Simulation summary

We ran DFT (r2SCAN) on rock-salt YAs (#225) and found that its heat of formation is -1.82 eV/atom. Experimentally, YAs (Fm-3m) has a formation enthalpy of -77.4 kcal/mol, or -1.68 eV/atom (NaCl structure).
When electron transport in ZnMg3O4 (#47) is calculated with HSE06 with spin–orbit coupling, the maximum power factor per unit relaxation time (PF/τ) at 300 K is 2.4 ×10¹⁰ W/(m K² s), the maximum power factor per unit relaxation time (PF/τ) at 600 K is 6.6 ×10¹⁰ W/(m K² s) and the maximum power factor per unit relaxation time (PF/τ) at 900 K is 12 ×10¹⁰ W/(m K² s).
We ran DFT (r2SCAN) on MgPd2 (C2/m) and found that its ⟨ε_2^inter⟩ (800–2500 nm) is 29.
We ran DFT (r2SCAN) on Ca3Pd3Zn (Cmcm) and found that its Ca 3d contribution to N(E_F) in states per eV per Ca atom is 0.29, its Pd 4d contribution to N(E_F) in states per eV per Pd atom is 0.11 and its Zn 3d contribution to N(E_F) in states per eV per Zn atom is 0.007.
We ran PET-OMAD-S (machine-learned potential) on AlGa3Mg2O8 (#160) (ε_biax = -2.25% in the (0001) plane, all other strains zero) and found that its energy difference ΔE with respect to the unstrained lattice is 14.57 meV per atom and its mean in-plane stress (negative in compression) is -10.72 GPa.
We ran DFT (r2SCAN) on W2CuTbO8 (#2) and found that its C44 is 49.8 GPa, its C55 is 55.1 GPa, its C66 is 57.6 GPa, its C14 is -3.0 GPa, its C15 is 15.9 GPa and its C16 is -0.3 GPa.
When Nb4FeNi (P4/mcc) is calculated with DFT (r2SCAN), the net spin moment is 0.15 μ_B/atom.
When platinum(001) on top of calcium tungstate (001) is calculated with r2SCAN+rVV10 with HSE06 band edges, the Φ_Bn is 2.00 eV.
When NaAl(CO3)(OH)2 (#74) is calculated with DFT (r2SCAN), the C11 is 197 GPa, the C12 is 19.6 GPa, the C13 is 26.8 GPa, the C22 is 73.4 GPa, the C23 is 53.7 GPa and the C33 is 105 GPa.
When Al2GaIn3N6 (#156) (ε_biax = +2.4% in the (0001) plane, all other strains zero) is calculated with optPBE-vdW, the energy difference ΔE with respect to the unstrained lattice is 15.17 meV per atom and the mean in-plane stress (negative in compression) is 7.258 GPa.
When As at the Se position (site 2 of 2) in MgCa2Se3 (#71) (1/15 substitution) is calculated with GW (G0W0 from r2SCAN), the computed maximum bandgap in the neighbourhood of the Fermi energy is 2.018 eV and the computed energy separation between the highest filled and lowest empty states is 1.049 eV.
We ran r2SCAN+rVV10 on 2H-GaSb (temperature: 300) and found that its r2SCAN BTE lattice thermal conductivity along c at 300 K is 26.69 W/m-K. Experiment gives GaSb (cubic, F-43m) a thermal conductivity of 0.33 W/(cm K) (300 K).